Compound & Space group & Functional & Remark & Net magnetic moment per formula unit [μB] \\
\hline
BiOsO4 & P2/c & DFT-r2SCAN & - & 0.00 \\
Sc5Pd2 & C2/c & DFT-r2SCAN & the magnetic order is undecided & 1.45 \\
LiCu3SeS & P21/m & DFT-r2SCAN & - & 0.00 \\
LaBiOS2 & P4/nmm & DFT-PBE & - & 0.00 \\
BAs3N & P-3 & DFT-r2SCAN & - & 0.00 \\
PdNi2In & P4/mmm & r2SCAN+rVV10 & another spin order may be lower & 0.85 \\
Mn2CoPt & P4/mmm & DFT-r2SCAN & - & 9.09 \\
NH5P2 & C2/c & r2SCAN+D4 & - & 0.00 \\